Calculated properties

At the r²SCAN level, the Ca-Pa-Rh compound Ca2PaRh2 (C2/c) shows a ΔH_f of -0.62 eV atom⁻¹.

At the r²SCAN level, Li2SeO4·H2O (P2_1) shows a piezoelectric stress coefficient e_33 maximized over crystal orientation of 0.76 C/m², a maximum longitudinal piezoelectric coefficient d_33* of 15.9 pC/N, a maximum shear piezoelectric coefficient d of 15.5 pC/N, an effective g_33 along the optimum direction of 232 mV m/N, a max. thickness-shear k² of 8.1 % and a maximum clamped-film piezoelectric constant e_31,f of 0.45 C/m².

At the r2SCAN+rVV10 level, C6H11ClNO2Rh (P-1) shows a 45 component of the elastic stiffness tensor in Voigt notation of 1.3 GPa, a 46 component of the elastic stiffness tensor in Voigt notation of 0.9 GPa and a 56 component of the elastic stiffness tensor in Voigt notation of 0.2 GPa.

At the r²SCAN level, Ca2CoC2N2 (Ibam) shows a Ca 3d projected DOS at the Fermi level (states/eV per Ca atom) of 0.19, a Co 3d projected DOS at the Fermi level (states/eV per Co atom) of 0.84, a C 2p projected DOS at the Fermi level (states/eV per C atom) of 0.14 and a N 2p projected DOS at the Fermi level (states/eV per N atom) of 0.087.

According to r2SCAN+rVV10, C10H10AgF6N4PS (P2_12_12) has an Ag 4d orbital occupancy per atom of 9.9, a DOS-weighted average of E − E_VBM over occupied Ag 4d states of -1.45 eV, a C 2p orbital occupancy per atom of 2.6, a DOS-weighted average of E − E_VBM over occupied C 2p states of -5.56 eV, a P 3p orbital occupancy per atom of 0.8 and a DOS-weighted average of E − E_VBM over occupied P 3p states of -8.30 eV.

At the r2SCAN+U level, the strontium ytterbium molybdenum oxide Sr2YbMoO6 (P2_1/c) shows an electron mass in a direction 8° away from the perpendicular to the b–c plane of 9.0 m0, an electron effective mass along b of 12 m0 and an electron effective mass at 8° from the c axis of 12 m0.

At the r²SCAN level, BiSc4N3 (P63/mmc) shows a L* (CIELAB colour) of 69, a CIE 1976 a* coordinate of 4, a CIELAB b* of 18 and a chroma C* of 18.

According to r2SCAN+U, Co2TeO3F2 (Pnma) (at 300 kelvin) has a cutoff frequency for 50% of the phonon heat transport in 100 nm grains of 67 cm⁻¹ and a cutoff frequency for 90% of the phonon heat transport in 100 nm grains of 203 cm⁻¹.